Mo2GeC in P63/mmc by DFT-r2SCAN => color coordinate L* 81, a* value 2, b* (CIELAB color) 10, chroma (C*_ab) 10
zinc tin arsenide (100) [I-42d]/AlGaAs2 (001) [P-4m2] [zincblende (100)], lattice match 4 by r2SCAN+rVV10 (remark: not checked against measurements) => VBO (ZnSnAs2 relative to AlGaAs2) 0.37 eV, CBO (ZnSnAs2 relative to AlGaAs2) -0.73 eV